DFT results

Formula & Symmetry & Functional & N(EF) [per eV per atom] \\
\hline
Cs3RbTl2F9 & P-3m1 & r2SCAN meta-GGA & 0.12 \\
Tm2Rh3Ge5 & C2/c & r2SCAN meta-GGA & 0.41 \\